Computed values

Ca10CuAg [I4/mmm]; r2SCAN+SOC; unit cell volume (Z = 2) 867.4 Å³; volume per atom 36.14 Å³
HoRh6GeSi3 [P-6m2]; r²SCAN; volume of the unit cell (11 atoms) 160.5 Å³
Y3Ni2Ga7 [Cmmm]; r²SCAN; cell volume 438.0 Å³; number of formula units Z 2
ordered Sn0.5Ge0.5Pb3 [P3m1]; r²SCAN; unit cell volume 308.3 Å³; number of atoms in the cell 8
HfRhSi [Pnma]; r²SCAN; volume of the conventional unit cell (12 atoms) 187.4 Å³
TaRhNiAu [I-4m2]; HSE06; unit cell volume 115.9 Å³; number of formula units Z 2; volume per atom 14.49 Å³
Ni5O8 [R-3m]; r²SCAN; cell volume V (hexagonal axes, Z = 3) 379.1 Å³
Ge4SSe3 [Pmmm]; PBEsol; volume of the conventional unit cell 167.2 Å³; number of formula units Z 1